formula & symmetry & case & functional & remark & result \\
\hline
monoclinic K$_{2}$BaUTe$_{4}$ & #10 & - & r2SCAN+rVV10 & - & E_above_hull 29 meV/atom; cohesion energy 3.93 eV/atom; volumetric mass density 5.08 g cm⁻³ \\
HfPdGa2 & Pnma & - & r2SCAN & - & absorptive part of the interband relative permittivity at 0.5 eV 48; absorptive part of the interband relative permittivity at 0.75 eV 36; absorptive part of the interband relative permittivity at 1 eV 27; absorptive part of the interband relative permittivity at 1.25 eV 32; absorptive part of the interband relative permittivity at 1.5 eV 26; absorptive part of the interband relative permittivity at 2 eV 28 \\
cubic Ba$_{2}$BiAlO$_{6}$ & #225 & 300 K & r2SCAN & - & 100 × F$_{cubic}$/F$_{harmonic}$ at classical thermal displacements 16; percentage contribution of four-phonon processes to the scattering of heat-carrying phonons 8; coherences' conductivity κ$_{C}$ as a percentage of total lattice thermal conductivity 9 \\
tetragonal Cu$_{3}$NbSe$_{4}$ & #121 & - & r2SCAN & - & volumetric mass density 5.709 g cm⁻³; ⟨d$_{NN}$⟩ 2.413 Å; lattice constant a 5.604 Å; unit-cell parameter c 11.10 Å; average distance from the Nb site to its 4 nearest neighbors 2.441 Å \\
cubic NiAu$_{3}$Al$_{8}$ & #221 & - & optB88-vdW & - & mean atomic volume 18.0 Å³ per atom \\
tetragonal Ti$_{8}$CuAg$_{3}$ & #123 & - & r2SCAN & - & n(Ti 3d) per atom summed over filled states 2.9; occupied Ti 3d band center relative to the Fermi level -1.39 eV; n(Cu 3d) per atom summed over filled states 9.7; occupied Cu 3d band center relative to the Fermi level -3.56 eV; n(Ag 4d) per atom summed over filled states 9.7; occupied Ag 4d band center relative to the Fermi level -5.42 eV \\
triclinic C$_{30}$H$_{34}$Co$_{2}$N$_{4}$O$_{8}$ & #2 & - & r2SCAN+rVV10 shifted to the HSE06 gap & - & photon energy hν at the 1 per micron onset of direct absorption 3.75 eV; calculated optical absorption onset relative to E$_{g}$ 0.04 eV; α$_{dir}$(589 nm) 0.00 per μm; photovoltaic efficiency limit of a 0.5 μm film from direct optical transitions 0.3 % \\
GaNaTe₂ & I4/mcm & - & r2SCAN+rVV10 & - & average phonon frequency of the Na atoms 98 cm⁻¹; average phonon frequency of the Ga atoms 160 cm⁻¹; average phonon frequency of the Te atoms 96 cm⁻¹ \\
In3AsS6 & P-1 & - & HSE06 & - & HSE06 Fermi surface complexity factor for electrons 1.2; HSE06 electron effective mass along the lightest direction 0.23 m_e; m$_{e}$* (HSE06, heaviest direction) 1.08 m_e; minimum vertical separation between the two lowest conduction bands near the CBM (HSE06) 0.68 eV; assured electron complexity factor (HSE06) 1.2; assured electron density-of-states effective mass (HSE06) 0.44 m_e \\
CaSnO2S & P4mm & - & r2SCAN & - & E_above_hull 22 meV/atom; cohesion energy 4.88 eV/atom; volumetric mass density 4.33 g cm⁻³; ΔE$_{f}$ with SOC -2.080 eV/atom \\
orthorhombic Ca$_{2}$Eu$_{2}$As$_{2}$O & #35 & superlattice period 2 + 2 & HSE12s & doubtful & calculated bandgap energy 1.23 eV \\
rock salt PbTe & - & V$_{Pb}$, at the allowed chemical potentials that minimize its formation energy & r2SCAN+rVV10 with HSE06 band edges & further charges may be stable & defect formation energy at the valence band maximum (q = +4) 1.39 eV; defect formation energy at the valence band maximum (q = +3) 1.12 eV; defect formation energy at the valence band maximum (q = +2) 0.89 eV; defect formation energy at the valence band maximum (q = +1) 1.48 eV; defect formation energy at the valence band maximum (q = -2) 1.22 eV \\
LaPdSbH & P3m1 & - & r2SCAN & - & Pd–H nearest-neighbor distance 1.74 Å; La–H nearest-neighbor distance 2.66 Å; Pd–Sb nearest-neighbor distance 2.67 Å \\
YPd9Sn2 & P4/mmm & - & r2SCAN & - & bulk modulus 156 GPa \\
orthorhombic TaW$_{2}$Mo & #71 & at 8 GPa & r2SCAN & without LO-TO splitting & top zone-centre optical mode 266 cm⁻¹ \\
cubic AuAl & #198 & - & OFR2 & - & average DOS within approximately ±0.2 eV of the Fermi level 0.182 states/eV per atom \\
Na4Pm3TbS8 & R-3m & - & r2SCAN & - & energy separation ΔE to the next valence band 0.00 eV \\
(110) monoclinic Cu$_{2}$ZnSiTeS$_{3}$ surface & #8 & - & HSE06, as a correction to r2SCAN+rVV10 & from the mean of two faces 1.1 eV apart; a learned potential puts a cut that couldn't be used 0.06 J/m² lower & surface ionisation potential at the HSE06 level 5.38 eV; depth of the HSE06 conduction band minimum below the vacuum level 3.50 eV \\
YZrSb2 & R-3m & - & TM & - & enthalpy of formation -0.94 eV/atom \\
rhombohedral Nb$_{2}$O$_{3}$ & #148 & - & HSE06 & - & calculated bandgap energy 0.49 eV \\
orthorhombic Rb$_{5}$VO$_{4}$F$_{2}$ & #38 & - & r2SCAN & - & enthalpy of formation -2.48 eV/atom \\
V3W2 & R-3m & - & PBEsol+DMFT & - & calculated bandgap energy 0.00 eV \\
tetragonal Ca$_{4}$ScSn$_{3}$ & #140 & - & r2SCAN & metallic, and in good metals electrons carry most of the heat & B/G ratio 1.87; v$_{l}$ 4.18 km/s; transverse sound velocity 2.34 km/s; Debye sound velocity v$_{D}$ 2.60 km/s; Debye temperature (Θ$_{D}$) 252 K; amorphous limit of the lattice thermal conductivity 0.52 W m-1 K-1 \\
SrV2(P2O7)2 & P-1 & at 600 K & r2SCAN+U & - & a-axis phonon thermal conductivity κ$_{ph}$ 1.9 W m-1 K-1; phonon thermal conductivity along b 1.9 W m-1 K-1; lattice part of the thermal conductivity along c 1.5 W m-1 K-1 \\